We ran r2SCAN+U on U2O2Cl5 in Cmmm and found that its Pugh's ratio B/G is 2.50, its longitudinal speed of sound is 3.97 km/s, its transverse sound velocity is 2.02 km/s, its average speed of sound is 2.27 km/s, its T_D is 225 K and its amorphous limit of the lattice thermal conductivity is 0.50 W/m-K.
When CsCdAuS2 in Cmme is calculated with r2SCAN+rVV10, the Pugh's ratio B/G is 2.47, the longitudinal speed of sound is 2.57 km/s, the transverse sound velocity is 1.32 km/s, the average speed of sound is 1.48 km/s, the T_D is 146 K and the amorphous limit of the lattice thermal conductivity is 0.32 W/m-K.
We ran DFT (r2SCAN) on Zr4InN in P2/m (remark: metallic, and in good metals electrons carry most of the heat) and found that its Pugh's ratio B/G is 2.23, its longitudinal speed of sound is 5.28 km/s, its transverse sound velocity is 2.80 km/s, its average speed of sound is 3.13 km/s, its T_D is 345 K and its amorphous limit of the lattice thermal conductivity is 0.83 W/m-K.
When ordered LaMg0.8Zn0.2 in P4/mmm is calculated with DFT (r2SCAN) (remark: metallic, and in good metals electrons carry most of the heat), the Pugh's ratio B/G is 1.70, the longitudinal speed of sound is 3.72 km/s, the transverse sound velocity is 2.14 km/s, the average speed of sound is 2.37 km/s, the T_D is 226 K and the amorphous limit of the lattice thermal conductivity is 0.46 W/m-K.